Nb3Co8Pt (P3m1, No. 156) (at 12 GPa) was studied in PBEsol+DMFT, where its maximum dynamically screened moment of a d shell in the paramagnetic state equals 0.334 Bohr magnetons, its instantaneous d-shell moment (maximum over sites) equals 1.739 Bohr magnetons and its mass enhancement factor equals 1.462.

SrBiFeNbO6 (R3, No. 146) was studied in PBEsol+DMFT, where its maximum dynamically screened moment of a d shell in the paramagnetic state equals 3.828 Bohr magnetons and its instantaneous d-shell moment (maximum over sites) equals 3.854 Bohr magnetons.

Within PBEsol+DMFT, VIrCoSn (F-43m) is found to have a maximum dynamically screened moment of a d shell in the paramagnetic state of 1.318 Bohr magnetons and an instantaneous d-shell moment (maximum over sites) of 2.167 Bohr magnetons.

Sn substituting for Pd in Cr3PdN (R-3m) (1 in 7) was studied in PBEsol+DMFT (remark: not the ground state), where its maximum dynamically screened moment of a d shell in the paramagnetic state equals 0.913 Bohr magnetons and its instantaneous d-shell moment (maximum over sites) equals 2.265 Bohr magnetons.

Within PBEsol+DMFT, Ta3Cr5N4 (P4mm) is found to have a maximum dynamically screened moment of a d shell in the paramagnetic state of 2.310 Bohr magnetons and an instantaneous d-shell moment (maximum over sites) of 2.815 Bohr magnetons.

Cr3FeCo4 (I4/mmm, No. 139) (under biaxial strain of -1.5% in the (001) plane) was studied in PBEsol+DMFT, where its maximum dynamically screened moment of a d shell in the paramagnetic state equals 0.669 Bohr magnetons, its instantaneous d-shell moment (maximum over sites) equals 2.013 Bohr magnetons and its mass enhancement factor equals 1.531.

MoPt4 (I4/m, No. 87) (under biaxial strain of -1% in the (001) plane) was studied in PBEsol+DMFT, where its maximum dynamically screened moment of a d shell in the paramagnetic state equals 0.118 Bohr magnetons, its instantaneous d-shell moment (maximum over sites) equals 1.798 Bohr magnetons and its mass enhancement factor equals 1.037.

Within PBEsol+DMFT, inverse Heusler Fe2CoSi is found to have a maximum dynamically screened moment of a d shell in the paramagnetic state of 2.435 Bohr magnetons and an instantaneous d-shell moment (maximum over sites) of 2.671 Bohr magnetons.

Within PBEsol+DMFT, neutral Ni on the Y site in C15b MgYNi4 (simulation box of 24 atoms) is found to have a maximum dynamically screened moment of a d shell in the paramagnetic state of 0.314 Bohr magnetons and an instantaneous d-shell moment (maximum over sites) of 1.009 Bohr magnetons.

ZnV2O4 (I4_1/amd, No. 141) was studied in PBEsol+DMFT, where its maximum dynamically screened moment of a d shell in the paramagnetic state equals 1.878 Bohr magnetons and its instantaneous d-shell moment (maximum over sites) equals 2.128 Bohr magnetons.

PdGe (P213) was studied in PBEsol+DMFT, where its maximum dynamically screened moment of a d shell in the paramagnetic state equals 0.000 Bohr magnetons, its instantaneous d-shell moment (maximum over sites) equals 0.758 Bohr magnetons and its mass enhancement factor equals 1.016.

Within PBEsol+DMFT, MnGe2O5 (P-1, No. 2) (using the HgGe2O5 cell parameters) is found to have a maximum dynamically screened moment of a d shell in the paramagnetic state of 4.880 Bohr magnetons and an instantaneous d-shell moment (maximum over sites) of 4.892 Bohr magnetons.

CoPtCu(110) surface (P4mm, No. 99) (3.8 Å thick) was studied in PBEsol+DMFT, where its maximum dynamically screened moment of a d shell in the paramagnetic state equals 1.686 Bohr magnetons, its instantaneous d-shell moment (maximum over sites) equals 1.930 Bohr magnetons and its mass enhancement factor equals 4.196.

CaRuNiO6 (P312, No. 149) (using the BaRuNiO6 cell parameters) was studied in PBEsol+DMFT, where its maximum dynamically screened moment of a d shell in the paramagnetic state equals 1.402 Bohr magnetons and its instantaneous d-shell moment (maximum over sites) equals 2.091 Bohr magnetons.

Within PBEsol+DMFT, a Cu atom occupying a Ge lattice site in chalcopyrite ZnGeP2 (I-42d, No. 122) (1 out of 8) is found to have a maximum dynamically screened moment of a d shell in the paramagnetic state of 0.009 Bohr magnetons and an instantaneous d-shell moment (maximum over sites) of 0.330 Bohr magnetons.

Within PBEsol+DMFT, Cr3N (P6_322, No. 182) (under biaxial strain of -3% in the (0001) plane) is found to have a maximum dynamically screened moment of a d shell in the paramagnetic state of 0.306 Bohr magnetons, an instantaneous d-shell moment (maximum over sites) of 2.020 Bohr magnetons and a mass enhancement factor of 1.427.